With r2SCAN+rVV10, we obtain for the neutral Mn_{Te} defect in orthorhombic manganese ditelluride (MnTe₂) in Cmcm (24-atom cell) an average DOS within approximately ±0.4 eV of the Fermi level of 0.281 states/eV per atom, an electron spin polarization in an energy window around E_F of -3.04 %, a net spin magnetization integrated over the cell of 4.132 μ_B and a maximum site-projected spin moment of 4.232 μ_B.